Simulation summary

tetragonal Cs4MnFe3O8 (P-4, No. 81) | HSE06 | unit cell volume (Z = 1): 293.1 Å³
monoclinic SrCaLa2Se4 (P2/m, No. 10) | r2SCAN+rVV10 | unit cell volume: 223.7 Å³ | number of formula units Z: 1 | volume per atom: 27.96 Å³
rhombohedral MgAl28O42 (R3, No. 146) | r2SCAN | unit cell volume (hexagonal axes): 1911 Å³ | number of formula units Z: 3
monoclinic Sr3Si2As4 (C2/c, No. 15) | PBEsol | unit cell volume: 950.5 Å³ | number of atoms in the cell: 36 | volume per atom: 26.40 Å³
triclinic Ga2Al2TeSe5 (P1, No. 1) | r2SCAN | unit cell volume: 268.6 Å³ | number of atoms in the cell: 10 | volume per atom: 26.86 Å³
orthorhombic Pd5Li (Cmmm, No. 65) | HSE06 | unit cell volume (12 atoms): 173.9 Å³ | volume per atom: 14.49 Å³
trigonal ScPd2In2 (P-3m1, No. 164) | r2SCAN | unit cell volume (5 atoms): 99.55 Å³
cubic Ta3NbNi4Ga4 (P-43m, No. 215) | SevenNet-l3i5 (machine-learned potential) | unit cell volume (12 atoms): 188.1 Å³ | volume per atom: 15.68 Å³
Sr2GaSn (Amm2) | PBEsol | unit cell volume (Z = 2): 255.4 Å³
orthorhombic lithium bismuthate (Pnma, No. 62) | r2SCAN | unit cell volume (20 atoms): 232.2 Å³
rhombohedral SmTlSe2 (R-3m, No. 166) | CHGNet 0.3.0 (machine-learned potential) | unit cell volume (hexagonal axes): 375.7 Å³ | number of atoms in the cell: 12
orthorhombic CdZnO2 (Pna21, No. 33) | HSE06 | unit cell volume: 223.0 Å³ | number of formula units Z: 4
orthorhombic TaW2B4 (Immm, No. 71) | SevenNet-l3i5 (machine-learned potential) | unit cell volume (14 atoms): 138.8 Å³
tetragonal HfNi2Si2 (I4/mmm, No. 139) | HISS | unit cell volume: 131.9 Å³ | number of atoms in the cell: 10 | volume per atom: 13.19 Å³
RuOs3Al4Si2 (Amm2) | r2SCAN | unit cell volume: 265.6 Å³ | number of formula units Z: 2
cubic Ba2TiTaO6 (Fm-3m, No. 225) | MACE-MPA-0 (machine-learned potential) | unit cell volume: 550.2 Å³ | number of formula units Z: 4
δ2-molybdenum mononitride | r2SCAN | unit cell volume (4 atoms): 40.35 Å³
fluorite-type scandium dihydride | MACE-MPA-0 (machine-learned potential) | unit cell volume: 108.2 Å³ | number of atoms in the cell: 12
rhombohedral SrFeF6 (R-3, No. 148) | PBEsol (remark: doubtful: two programs disagree under PBEsol) | unit cell volume (hexagonal axes): 399.3 Å³ | number of atoms in the cell: 24
tetragonal CaRu2GeAs (I4mm, No. 107) | LDA | unit cell volume: 173.3 Å³ | number of formula units Z: 2
CsK4H5 (C2/m) | LDA | unit cell volume (20 atoms): 442.6 Å³
rhombohedral BeZn4SSe4 (R3m, No. 160) | PET-OMat-S (machine-learned potential) | unit cell volume (hexagonal axes, Z = 3): 650.2 Å³
monoclinic WMo (P21/m, No. 11) | PBEsol | unit cell volume: 62.06 Å³ | number of formula units Z: 2
monoclinic BiSeS (C2/m, No. 12) | vdW-DF-C09 | unit cell volume: 605.7 Å³ | number of formula units Z: 8
rhombohedral ordered Mg0.5Zn0.5Te (R3m, No. 160) | r2SCAN | unit cell volume (hexagonal axes, 12 atoms): 373.1 Å³
tetragonal LiP7 (I41/acd, No. 142) | r2SCAN | unit cell volume (Z = 16): 2742 Å³
NaLaOTe (P4/nmm) | r2SCAN+rVV10 | unit cell volume (Z = 2): 189.2 Å³
trigonal Cd3Se2Te (P3m1, No. 156) | PBE | unit cell volume (6 atoms): 191.9 Å³
monoclinic GaAl3As4 (Cm, No. 8) | LDA | unit cell volume: 358.2 Å³ | number of formula units Z: 2
NiAs-type magnesium sulfide | PET-OMAD-S (machine-learned potential) | unit cell volume (Z = 2): 70.00 Å³
triclinic Rb4CuGe2O7 (P-1, No. 2) | r2SCAN+U | unit cell volume (Z = 1): 275.4 Å³
cubic Ga4Al12SiAs15 (I-43m, No. 217) | r2SCAN | unit cell volume (64 atoms): 1462 Å³